Calculated properties

BaLa3Zn2 [No. 99] / HSE06 / C44: 18.43 GPa / νH: 0.226 / longitudinal wave velocity of the polycrystalline aggregate: 3.112 km/s / aggregate shear-wave velocity VS: 1.851 km/s / elastic-constant Debye temperature TD: 188.0 K